CuHf$_{2}$O$_{5}$ (space group P2$_{1}$/c) by r2SCAN -> V/N 11.2 Å3/atom
MoRu$_{2}$Ni (space group P-6m2) by SevenNet-l3i5 (machine-learned potential) (remark: without LO-TO splitting) -> highest-frequency Γ mode without LO–TO splitting 252 cm⁻¹
ZrCrAs (space group P-62m) by r2SCAN + SOC -> spin magnetisation 0.58 T
NiCo$_{2}$Sn$_{2}$ (space group P-6m2) by r2SCAN (remark: not the ground state) -> wavenumber of the lowest-lying optical phonon at the Brillouin zone centre (negative if imaginary) 57.27 cm⁻¹
Ba$_{2}$CuAuO$_{4}$ (space group P4/mmm), -2% isotropic strain within the (100) plane by PBEsol -> c-axis length 8.942 Å, density 7.754 g/cc, mean NN distance 2.114 Å, shortest center-to-vertex distance in the Cu coordination polyhedron 1.862 Å, longest Cu bond length in the first coordination shell 1.926 Å, strain perpendicular to the (100) plane 1.388 %
Al(110) on YScO$_{3}$(001) by r2SCAN+rVV10 (remark: this method failed a lab check: work of separation) -> work of interfacial separation 1.82 J/m^2
HoAs(100) on top of As$_{2}$S$_{3}$(010) by r2SCAN+rVV10 with HSE06 band edges (remark: this method failed a lab check: a barrier's change between two metals on one substrate; 4f levels left out) -> Schottky barrier Φ$_{n}$ 0.676 eV, Schottky barrier Φ$_{p}$ 2.03 eV
Sr3LaAl3TaO12 (space group Amm2) by r2SCAN -> magnetization 0.050 T, degree of spin polarisation at the Fermi energy -79 %
Ta$_{2}$CuZn (space group P4mm) by r2SCAN -> N(E$_{F}$) with SOC 0.62 per eV per atom, cohesive energy E$_{c}$ including the spin-orbit interaction 5.11 eV/atom
Zn$_{4}$SeS$_{3}$Br$_{4}$ (space group P1) by TASK -> CBM effective mass 0.77 m₀
hafnon (hafnium(IV) silicate), H interstitial defect complexed with a substitutional Al impurity at the Si site (H$_{\mathrm{i}}$–Al$_{\mathrm{Si}}$) by HSE06 -> binding energy of the complex (E$_{F}$ at the VBM, energy cost of separating the pair) 0.25 eV, binding energy of the complex (E$_{F}$ at midgap, energy cost of separating the pair) 0.83 eV, binding energy of the complex (E$_{F}$ at the CBM, energy cost of separating the pair) -0.26 eV, binding energy of the complex (neutral defects, energy cost of separating the pair) 6.29 eV
BaLuTe$_{2}$F (space group P4/mmm) by HSE06 -> computed bandgap 1.61 eV